DFT results

GGA-PBEsol predicts that Ge3SSeTe (Cm) has a unit cell volume of 268.0 Å³, a number of atoms in the cell of 12 and a volume per atom of 22.33 Å³.

r2SCAN+rVV10 predicts that Na₂RuONBr₅ (Pnma) has a unit cell volume (40 atoms) of 1040 Å³.

r²SCAN predicts that HfNb₄ (Fmmm) has a volume of the unit cell (20 atoms) of 376.0 Å³ and a volume per atom of 18.80 Å³.

MACE-MPA-0 (machine-learned potential) gives Nb₅Rh (C2/m) a unit cell volume of 209.4 Å³ and a number of atoms in the cell of 12.

GGA-PBE predicts that Lu₈CoIn₃ (P6₃mc) has a cell volume V (Z = 2) of 612.0 Å³.

MACE-MPA-0 (machine-learned potential) predicts that Al3InPAsSb2 (Cm) has a unit cell volume (16 atoms) of 431.1 Å³.

r²SCAN gives Rh₃Te₂ (R32) a unit cell volume (hexagonal axes, Z = 3) of 300.7 Å³.

r²SCAN gives VPd₂Zn (P4/mmm) a cell volume V of 55.62 Å³ and a number of formula units Z of 1.

r2SCAN+U gives MgNiO₂ (R-3m) a volume of the unit cell (hexagonal axes) of 110.5 Å³ and a number of formula units Z of 3.

r²SCAN gives ZrV₃C₄ (Pm-3m) a unit-cell volume of 80.27 Å³ and a number of atoms in the cell of 8.

GGA-PBEsol predicts that Ti₂FeIr₂PdTl₂ (P-4m2) has a unit-cell volume of 124.0 Å³ and a number of formula units Z of 1.

r²SCAN predicts that YZrPt₆ (P4/mmm) has a unit-cell volume of 133.7 Å³ and a number of atoms in the cell of 8.

r2SCAN+D3(BJ) gives P (P4₂/mnm) (remark: doubtful) a cell volume of 73.20 Å³ and a number of atoms in the cell of 4.

HSE predicts that HfPt₂Au (P4/mmm) has a volume of the conventional unit cell of 67.26 Å³ and a number of atoms in the cell of 4.

r2SCAN+rVV10 predicts that Co₃PdGeSi₃ (R3) has a unit cell volume (hexagonal axes) of 279.8 Å³ and a number of formula units Z of 3.

r2SCAN+rVV10 gives Sn2O4Se (P-3m1) a conventional cell volume of 113.7 Å³ and a number of formula units Z of 1.

r2SCAN+rVV10 predicts that stibnite Sb2S3 (Pnma) has a unit cell volume of 494.6 Å³ and a number of formula units Z of 4.

PET-OMAD-S (machine-learned potential) gives zinc-blende SrO a volume of the conventional unit cell (8 atoms) of 169.9 Å³.

r²SCAN predicts that CsYZnTe₃ (Cmcm) has a cell volume V (24 atoms) of 885.8 Å³.

PBE+D3(BJ) predicts that AlBNAs (P-6m2) has a unit cell volume of 65.21 Å³ and a number of formula units Z of 1.

OFR2 gives Mg₂Zr₃N₅ (C2/m) a cell volume (20 atoms) of 227.8 Å³ and a volume per atom of 11.39 Å³.

r2SCAN+U gives InRhPuO₆ (P-31c) a unit-cell volume (18 atoms) of 223.6 Å³ and a volume per atom of 12.42 Å³.

r2SCAN-L gives Hf3NbN4 (P-6m2) a conventional cell volume (Z = 1) of 90.94 Å³.

PET-OMat-S (machine-learned potential) predicts that Gd₂AsN (P4/mmm) has a conventional cell volume of 83.93 Å³, a number of atoms in the cell of 4 and a volume per atom of 20.98 Å³.

PET-MAD-S 1.6 (machine-learned potential) gives ScInN₂ (C2/m) a volume of the conventional unit cell (16 atoms) of 191.0 Å³ and a volume per atom of 11.94 Å³.

r²SCAN gives Ba₂MgBi₂ (Cmc2₁) a unit cell volume of 812.3 Å³, a number of formula units Z of 4 and a volume per atom of 40.61 Å³.

rev-vdW-DF2 gives InAl₃As₄ (P3m1) a volume of the conventional unit cell of 199.8 Å³, a number of formula units Z of 1 and a volume per atom of 24.97 Å³.

r²SCAN predicts that MnPt₂Co₃ (C2/m) (remark: doubtful) has a cell volume V of 159.2 Å³ and a number of atoms in the cell of 12.

r²SCAN gives AuCuIn (P-6m2) a unit cell volume (Z = 4) of 208.1 Å³ and a volume per atom of 17.34 Å³.

r2SCAN+rVV10 predicts that Mo₃S₇ (C2) has a unit cell volume of 1554 Å³, a number of atoms in the cell of 80 and a volume per atom of 19.42 Å³.

r²SCAN predicts that TaMoBe₄ (F-43m) has a unit cell volume of 262.6 Å³ and a number of atoms in the cell of 24.

rVV10 predicts that SnPtS₂Se₂ (C2/m) has a conventional cell volume of 285.6 Å³, a number of atoms in the cell of 12 and a volume per atom of 23.80 Å³.